[HSE (25% exact exchange in Si, 33% in Ge) defect energies with mass action] Ga-doped Si (10^20.4 cm⁻³) grown at 1200 °C: log₁₀ of the hole density in cm⁻³ = 20.40, log₁₀(solubility/cm⁻³) = 20.06, μ − μ_sat = 0.211 eV
[r2SCAN meta-GGA] LiLuTl2 (space group P4/mmm): volume = 23 Å³ per atom
[r2SCAN meta-GGA] Mn3Li4O8 (space group F222): maximum local magnetic moment = 2.45 μB, volume magnetization μ_0M = 0.00 T, magnetic energy difference ΔE = E_other − E_FM (lowest-energy other order) = -1 meV per magnetic atom
[r2SCAN meta-GGA] LiPb2Sn (space group Fm-3m): lowest q = 0 optical phonon frequency ν_opt (minus sign if imaginary) = 47.35 1/cm
[a fit to the RPA's screening (on r2SCAN's bands)] matlockite (PbClF) (space group P4/nmm): inverse screening length μ = 1.30 Å⁻¹
[r2SCAN meta-GGA] Ag2CoO2 (space group P-3m1): maximum local magnetic moment = 0.12 μB, volume magnetization μ_0M = 0.03 T, absolute spin polarisation at the Fermi level = 65 %, magnetic energy difference ΔE = E_other − E_FM (lowest-energy other order) = 4 meV per magnetic atom
[r2SCAN+rVV10] HgNH2Cl (space group Pmma): total magnetic moment per atom = 0.0 μB per atom
[HSE06 hybrid DFT] Cd2InTaO6 (space group P21/c): calculated E_g (direct) = 3.77 eV, mass per unit volume = 8.38 g cm⁻³, decomposition energy (negative if stable) = 25 meV/atom
[r2SCAN+rVV10] CdAl2SiAs4 (space group I-42m): formation energy = -0.4 eV/atom
[r2SCAN+rVV10] TaSiICl7 (space group Pm): formation energy = -1.4 eV/atom
[r2SCAN meta-GGA] SnCo4Zr3 (space group I4/mmm): decomposition energy (negative if stable) = 25 meV/atom, density of states at the Fermi level = 0.35 per eV per atom
[r2SCAN meta-GGA] SnPtMg (space group P4_2/mmc): width of the energy window where the principal components of Re ε differ in sign = 0.00 eV, C*_ab = 17, CIE 1976 lightness (L*) = 82, redness (a*) = 5, b* = 17, lowest plasma energy ħω_p over all polarisations = 4.97 eV